| Formula | Theory | Remark | Energy relative to the CsCl type structure [meV/atom] |
|---|---|---|---|
| tetrataenite (FeNi) | LDA | doubtful: it includes the strain energy of another functional's geometry | -176.9 |